Simulation summary

1. ordered Hg0.25Zn0.75Te (space group Pmn21), Zn-site Al (Al_Zn), Wyckoff position 2a (0, 0.83, 0.5): r²SCAN+rVV10 with HSE06 band edges (+/-) thermodynamic transition level above the valence band edge 1.44 eV, (+/-) thermodynamic transition level below the conduction band edge 0.20 eV
2. Bi3Al5O12 (space group Ia-3d), native Al interstitial (Al_i): HSE06 (3+/+) thermodynamic transition level above the valence band edge 3.03 eV, (3+/+) thermodynamic transition level below the conduction band edge 1.33 eV
3. BaB2Se4 (space group Cccm), native Se interstitial (Se_i): HSE06 (2+/0) thermodynamic transition level above the valence band edge 0.45 eV, (2+/0) thermodynamic transition level below the conduction band edge 2.09 eV, (0/-) thermodynamic transition level above the valence band edge 2.45 eV, (0/-) thermodynamic transition level below the conduction band edge 0.08 eV
4. AgIn2PSe2 (space group I-4m2), Se on P's site: HSE06 (+/0) thermodynamic transition level above the valence band edge 0.85 eV, (+/0) thermodynamic transition level below the conduction band edge 0.01 eV
5. monoclinic ZrO2 (space group P21/c), Ge on Zr's site next to Ge on Zr's site: r2SCAN (+/0) thermodynamic transition level above the valence band edge 0.18 eV, (0/2-) thermodynamic transition level above the valence band edge 3.00 eV, (2-/4-) thermodynamic transition level above the valence band edge 3.45 eV
6. a-ZrSiO (atomic ratio Zr:Si:O = 16.7:16.7:66.7), Si-site C (C_Si), average over sites: HSE06 (remark: this method failed its lab check; a learned potential made the glass) (0/2-) thermodynamic transition level above the valence band edge 4.50 eV, (0/2-) thermodynamic transition level below the conduction band edge 1.07 eV
7. Ca2NF (space group Fd-3m), Mn on Ca's site: r²SCAN with HSE06 band edges (3+/2+) thermodynamic transition level above the valence band edge 0.01 eV, (3+/2+) thermodynamic transition level below the conduction band edge 2.99 eV, (2+/+) thermodynamic transition level above the valence band edge 1.30 eV, (2+/+) thermodynamic transition level below the conduction band edge 1.70 eV, (+/0) thermodynamic transition level above the valence band edge 1.65 eV, (+/0) thermodynamic transition level below the conduction band edge 1.35 eV
8. double perovskite Ba2MgWO6 (space group Fm-3m), Mg-site Al (Al_Mg): HSE06 (remark: further charges may be stable) (+/0) thermodynamic transition level above the valence band edge 4.00 eV, (+/0) thermodynamic transition level below the conduction band edge 0.32 eV